Simulation summary

CuMg2GaSe4 in I-42m
functional: r2SCAN+SOC
intrinsic S at T = 900 K (DOS scattering model): -729 μV/K

AgBiZnO4 in Imma
functional: HSE06+SOC
intrinsic S at T = 300 K (DOS scattering model): -547 μV/K
intrinsic S at T = 600 K (DOS scattering model): -246 μV/K
intrinsic S at T = 900 K (DOS scattering model): -161 μV/K

YAg3Se3 in R-3
functional: r2SCAN+SOC
remark: The undoped crystal's own electrons and holes change the coefficient by 10 μV/K or more up to 10¹⁸ per cm³ at 900 K, and the second set's often at heavier doping and lower temperature too. Those values hang on the gap, and on giving electrons and holes the same relaxation time. r2SCAN usually makes a gap too narrow. HSE06 gives these bands a gap of 1.49 eV
intrinsic S at T = 600 K (DOS scattering model): -865 μV/K
intrinsic S at T = 900 K (DOS scattering model): -575 μV/K

CuGaS2 in Pmn21
functional: HSE06+SOC
intrinsic S at T = 600 K (DOS scattering model): -606 μV/K
intrinsic S at T = 900 K (DOS scattering model): -406 μV/K

Bi2Cu2O2SeS in P4mm
functional: r2SCAN+SOC
remark: The undoped crystal's own electrons and holes change the coefficient by 10 μV/K or more up to 10¹⁸ per cm³ at 300 K, up to 10¹⁹ at 600 K and up to 10²⁰ at 900 K, and the second set's often at heavier doping and lower temperature too. Those values, of which some even have their sign reversed, hang on the gap, and on giving electrons and holes the same relaxation time. r2SCAN usually makes a gap too narrow. HSE06 gives these bands a gap of 0.82 eV
intrinsic S at T = 300 K (DOS scattering model): -503 μV/K
intrinsic S at T = 600 K (DOS scattering model): -238 μV/K
intrinsic S at T = 900 K (DOS scattering model): -166 μV/K

Ag2Bi2O2SeS in P4mm
functional: HSE06+SOC
intrinsic S at T = 600 K (DOS scattering model): -749 μV/K
intrinsic S at T = 900 K (DOS scattering model): -503 μV/K

Cu2ZnSnS4 in P-42c
functional: HSE06+SOC
intrinsic S at T = 900 K (DOS scattering model): -702 μV/K

Zr3Ni3Sb4 in I-43d
functional: HSE06+SOC
intrinsic S at T = 300 K (DOS scattering model): -881 μV/K
intrinsic S at T = 600 K (DOS scattering model): -464 μV/K
intrinsic S at T = 900 K (DOS scattering model): -313 μV/K

K3AuO in Pm-3m
functional: HSE06+SOC
intrinsic S at T = 900 K (DOS scattering model): -775 μV/K

BaMg5Sb4 in P-3m1
functional: HSE06+SOC
intrinsic S at T = 600 K (DOS scattering model): 192 μV/K

MgTiRhAl in F-43m
functional: HSE06+SOC
intrinsic S at T = 600 K (DOS scattering model): -603 μV/K
intrinsic S at T = 900 K (DOS scattering model): -391 μV/K

pyrite-type SiP2
functional: HSE06+SOC
intrinsic S at T = 300 K (DOS scattering model): 4 μV/K
intrinsic S at T = 600 K (DOS scattering model): -17 μV/K
intrinsic S at T = 900 K (DOS scattering model): -30 μV/K